Calculated properties

According to r2SCAN, SrZnOS [Pbca] has a mean Bader charge on strontium atoms of 1.57 e, a mean Bader charge on zinc atoms of 1.10 e, a mean Bader charge on oxygen atoms of -1.37 e and a mean Bader charge on sulfur atoms of -1.30 e.
According to r2SCAN, Mg3ZnSe4 [P-43m] has a binding energy Eb of the Frohlich hole polaron of 60 meV and an electron Fröhlich polaron binding energy of 25 meV.
According to r2SCAN+rVV10, hexagonal Th2ZrS6 [P-62m, #189] has an atomic volume of 21 Å³/atom.
According to r2SCAN, orthorhombic La6Mg5Zn [Cmmm, #65] has an orbital-resolved DOS at EF for La 5d (eV⁻¹ per La atom) of 1.58, an orbital-resolved DOS at EF for La 4f (eV⁻¹ per La atom) of 0.12 and an orbital-resolved DOS at EF for Zn 3d (eV⁻¹ per Zn atom) of 0.019.
At the r2SCAN level, TbCr3Te3 [P-3m1] shows an atomic volume of 25 Å³/atom.
At the r2SCAN level, monoclinic CoPt2Ni6 [C2/m, #12] (remark: doubtful: it includes the strain energy of another functional's geometry) shows a formation energy from the elements of -0.1 eV/atom.
At the r2SCAN level, trigonal Ni2PtAl3 [P-3m1, #164] shows a single-crystal elastic constant C11 of 306 GPa, a single-crystal elastic constant C12 of 138 GPa, a single-crystal elastic constant C13 of 112 GPa, a single-crystal elastic constant C33 of 334 GPa, a single-crystal elastic constant C44 of 54.4 GPa and a single-crystal elastic constant C14 of 43.3 GPa.
According to r2SCAN, the (0001) surface of Hf3TaWSi3N [P-31m] has a surface energy γ of 2.5 J/m².
According to r2SCAN, tetragonal ordered La2Mg0.5Zn0.5 [P4/mmm, #123] has a magnesium site moment of -0.09 μ_B and a zinc site moment of -0.07 μ_B.
At the HSE06 level, triclinic HgFeF6 [P-1, #2] shows a computed energy band gap of 2.2 eV.
According to r2SCAN+rVV10 with HSE06 band edges, N on Te's site in AuAlTe2 [P42/m] has an ε(+/0) − Ev of 0.52 eV, an Ec − ε(+/0) of 1.90 eV, an ε(0/−) − Ev of 0.71 eV and an Ec − ε(0/−) of 1.71 eV.
At the r2SCAN level, cubic ScPtZn3 [Pm-3m, #221] (remark: metallic, and in good metals electrons carry most of the heat) shows a bulk modulus divided by modulus of rigidity of 2.24, a vl of 4.59 km s⁻¹, a shear sound velocity of 2.43 km s⁻¹, a mean sound velocity vm of 2.72 km s⁻¹, a Debye temperature TD of 321 K and a minimum phonon thermal conductivity of 0.83 W/m-K.
At the PBEsol level, orthorhombic LaCoSi2 [Cmcm, #63] shows a formation energy from the elements of -0.8 eV/atom.
At the r2SCAN+rVV10 level, cubic antiperovskite Sr3AsN shows a modulus of rigidity of 43.8 GPa, a Young's modulus (Y) of 103 GPa, a lateral contraction ratio ν of 0.18, a crystal density of 4.49 g/cc, an incompressibility K of 54.0 GPa and an elastic anisotropy index Aᵁ of 0.15.
According to r2SCAN, Y2ZrCu4Si4 [Immm] has an average interband ε₂ between 800 and 2500 nm of 25.
At the BEEF-vdW level, monoclinic GaBiS [C2/m, #12] shows an atomic volume of 30 Å³/atom.
According to r2SCAN, orthorhombic SrAg3F6 [Cmmm, #65] has an average electron effective mass of 20.00 mₑ.
At the r2SCAN+rVV10 level, C9H12ClCuN5O6 [P-1] shows a distance to the convex hull of 378 meV atom⁻¹, an E_coh per atom of 4.51 eV/atom and a crystal density of 1.90 g/cc.
According to r2SCAN, Sr2PdTeO6 [C2/m] has a Frohlich constant for electrons of 4.27, an electron polaron binding energy of 245 meV and an effective LO phonon energy ħω_LO of 55 meV.
At the HSE06 level, a (20-1)-oriented monoclinic silicon monoarsenide surface (As termination above 2 As, from the bulk band edges) shows a surface electron affinity (EA) of 3.7 eV.
At the MACE-MPA-0 (machine-learned potential) level, tetragonal FePtCu2 [I-4m2, #119] shows an elastic stiffness c44 of 92.22 GPa, a Poisson's ratio (Voigt–Reuss–Hill average) of 0.342, a vL (polycrystal) of 4.668 km s⁻¹, a transverse wave speed cT in a polycrystalline solid of 2.286 km s⁻¹ and a Debye temperature derived from elastic moduli of 324.8 K.
According to r2SCAN+U+rVV10, Co5CrO12 [P-1] has a distance to the convex hull of 224 meV atom⁻¹ and a crystal density of 4.98 g/cc.
According to r2SCAN+rVV10, I41/amd ScVO4(100) on P3121 BaZnO2(10-10) has a work per unit area to separate the interface into two free surfaces of 1.46 J/m², a shortest interatomic distance across the interface of 1.94 angstrom and an interface dipole potential of 1.89 eV.
In the lab, SrO (rock-salt, Fm-3m) shows a refractive index of 1.87 (at 589 nm). At the HSE06+BSE level, zinc-blende strontium monoxide shows an exciton binding energy (lowest direct state) of 0.678 eV, a lowest optically allowed excitonic transition energy of 4.037 eV and a n(589 nm) with excitonic effects of 1.972.